Computed values

P42/mnm SnO2(100) on I41/amd ScVO4(110), fit 2; r²SCAN+rVV10 with HSE06 band edges; VBO (film relative to the substrate) 0.143 eV; CBO (film relative to the substrate) -1.14 eV
trigonal GeO2(10-10)/LaInO3(110) heterojunction; r²SCAN+rVV10 with HSE06 band edges; VBO (film relative to the substrate) -2.03 eV; CBO (film relative to the substrate) -0.95 eV
Fm-3m Mg2Si(111) on P63mc BeO(10-10); r²SCAN+rVV10 with HSE06 band edges; VBO (film relative to the substrate) 5.34 eV; CBO (film relative to the substrate) -3.72 eV
Pnma TcP3(100) on I-42d MgSiAs2(100); r²SCAN+rVV10 with HSE06 band edges; VBO (film relative to the substrate) 0.113 eV; CBO (film relative to the substrate) -0.694 eV